Calculated properties

* SrNi5P3 (Cmcm): DFT (r2SCAN) zz component of the Sr electric-field-gradient tensor in its principal axis system 2.19 ×10²¹ V/m², Sr-site field-gradient asymmetry parameter 0.37, size of the Sr NMR quadrupolar coupling CQ 16.2 MHz, highest Sr NQR frequency 2.66 MHz
* CaScF5 (Immm): DFT (r2SCAN) dimensionless Fröhlich coupling strength for electrons 22.7, hole Fröhlich coupling constant 19.5, average LO phonon energy 39 meV
* Pd8PtSb2 (Immm): DFT (r2SCAN) compression modulus 164 GPa
* La2Ru2Ga3 (P-1): DFT (r2SCAN) 4s orbital population per Ga atom (occupied states) 1.1, gallium 4s band centre (filled states only, Fermi level at zero) -6.67 eV, 4p orbital population per Ga atom (occupied states) 2.0, gallium 4p band centre (filled states only, Fermi level at zero) -2.82 eV
* MgRhPd6 (P4/mmm): DFT (r2SCAN) orbital-resolved DOS at EF for Rh 4d (eV⁻¹ per Rh atom) 1.51, orbital-resolved DOS at EF for Pd 4d (eV⁻¹ per Pd atom) 0.88
* ordered Sr0.75Ca0.25Ag (Pm): DFT (r2SCAN) computed E_gap 0.0 eV
* Sr2CaAu4Zn3 (P-4m2): DFT (r2SCAN) bare Drude plasma energy 4.14 eV, lowest bare plasma energy over all polarisations 3.55 eV, lowest plasmon excitation energy 8.78 eV, negative of the ratio of the real to the imaginary part of the permittivity at 633 nm 0.82, αs (opaque sample) 29 %, luminous transmittance of a 10 nm thick film 35 %
* ZrPdAl5 (P4/mmm): DFT (r2SCAN) average interband contribution to Im(ε) in the 800–2500 nm range 23
* W0.76Mo0.24 metallic glass: DFT (r2SCAN) (remark: a learned potential made the glass; some cells are partly ordered; this method failed its lab check) total thermal conductivity κ at 300 K 6.50 W/m-K, charge-carrier thermal conductivity at 300 K 5.88 W/m-K, κ_lat at T = 300 K 0.62 W/m-K
* wurtzite ZnO (P63mc), interstitial O: the study of a defect (r²SCAN, against HSE06's band edges) defect formation energy E_f (EF at midgap, most favorable chemical potentials) 3.05 eV
* MoAt3 (P6_3/mcm): r²SCAN+rVV10 electron DOS effective mass 1.3 m_0, conduction band effective density of states Nc at 300 K 3.7e+19 per cm³, energy of the next same-spin conduction band above the lowest conduction band 0.00 eV, mh* 2.0 m_0, valence-band density-of-states effective mass 5.4 m_0, Nv at 300 K 3.2e+20 per cm³
* RbZnMoF6 (Imma): r²SCAN+U magnetisation μ0M 0.23 T
* K2Li2SSe (P4mm), As substituting for S, 1 in 4: AM05 (remark: doubtful: it includes the strain energy of another functional's geometry) ΔE_sub 3.1 eV
* KAuS (Pnma): r²SCAN+rVV10 mass density 5.06 g/cm³, decomposition energy (negative if stable) 25 meV atom⁻¹, cohesive energy of the solid 3.42 eV per atom
* Mg3La (Fm-3m): hybrid DFT (HSE06) DOS near EF (about ±0.2 eV) 0.402 states/eV per atom, mean magnitude of the group velocity on the Fermi surface 6.956 10⁵ m/s
* Mg2HgZn3Te6 (P3m1), using the Cd2HgZn3Te6 cell parameters: MACE-MPA-0 (machine-learned potential) lowest optical-branch frequency at the BZ center (negative for an imaginary mode) 20.55 cm-1
* BeMg2Zn2Te5 (R3m): DFT (r2SCAN) lowest optical-branch frequency at the BZ center (negative for an imaginary mode) 28.49 cm-1
* CoNi2PdN (P4/mmm): DFT (r2SCAN) compression modulus 218 GPa
* ordered Sc0.25Al0.75N (Cm), electrons: HSE06+SOC Seebeck coefficient (1e+18 cm⁻³ doping, 900 K) -551 μV/K, Seebeck coefficient (1e+19 cm⁻³ doping, 900 K) -359 μV/K, Seebeck coefficient (1e+20 cm⁻³ doping, 900 K) -207 μV/K, Seebeck coefficient (1e+21 cm⁻³ doping, 900 K) -136 μV/K
* TlTbS2 (R-3m): r²SCAN+rVV10 shifted to the HSE06 gap refractive index in the long-wavelength limit 2.58, high-frequency relative permittivity 6.68, real refractive index (589 nm) 2.76, zero-frequency electronic birefringence Δn(0) 0.072, optical anisotropy Δn (589 nm) 0.090, E_onset (direct absorption, α = 1/μm) 3.21 eV
* beta-SnS (Cmcm): SCAN computed E_gap 0.4 eV; vs measured: SnS (Pnma): band gap = 1.09 eV (300 K, indirect)
* RuS3O9 (Cc): DFT (r2SCAN) Pugh's ductility index (B/G) 1.49, longitudinal wave speed cL 4.20 km/s, transverse elastic wave velocity vt 2.50 km/s, Debye velocity 2.77 km/s, Debye temp. 345 K, κ_min 0.90 W/m-K
* TlCaGeBr5 (C2/c): r²SCAN+rVV10 4p orbital population per Br atom (occupied states) 5.5, Br 4p-band center vs. VBM (occupied states) -2.00 eV
* MgCd2Sn2Se5 (R3m), (11-20) surface, 8.1 Å film: DFT (r2SCAN) surface electron affinity χ 4.1 eV
* Zr3NiPtCuAl3 (P-6): DFT (r2SCAN) (remark: metallic, and in good metals electrons carry most of the heat) carrier thermal conductivity at 300 K according to the Wiedemann–Franz law 14 W/m-K, Pugh's ductility index (B/G) 2.07, longitudinal wave speed cL 5.72 km/s, transverse elastic wave velocity vt 3.10 km/s, Debye velocity 3.46 km/s, Debye temp. 403 K, κ_min 1.0 W/m-K
* ordered Cd0.5Zn0.5SnAs2 (I-4), T = 300 K: r²SCAN+rVV10 median MFP of heat-carrying phonons 270 nm, median speed of heat-carrying phonons 2.2 km/s, median phonon scattering time for heat-carrying modes 120 ps
* Ba2IrNiO6 (Fm-3m), biaxial ε∥ = +1%, (001) plane: PET-OMat-S (machine-learned potential) E_strain 1.788 meV atom⁻¹, average in-plane stress (tensile positive) 2.017 GPa
* HfNb3Ti2N6 (P3m1): DFT-PBEsol ΔEf -1.6 eV per atom
* IrNiSi (P4/nmm): BLYP DOS near EF (about ±0.2 eV) 0.764 states/eV per atom
* SrYMg2Au4 (R-3m): DFT (r2SCAN) compression modulus 61 GPa
* Cs3Rb2NaAs2 (P3m1): r²SCAN+rVV10 avg. Bader charge (Cs) 0.60 e, avg. Bader charge (Rb) 0.67 e, avg. Bader charge (Na) 0.74 e, avg. Bader charge (As) -1.94 e
* MgGa8Al2 (P-1): DFT (r2SCAN) (remark: metallic, and in good metals electrons carry most of the heat) Pugh's ductility index (B/G) 4.42, longitudinal wave speed cL 3.68 km/s, transverse elastic wave velocity vt 1.53 km/s, Debye velocity 1.73 km/s, Debye temp. 199 K, κ_min 0.56 W/m-K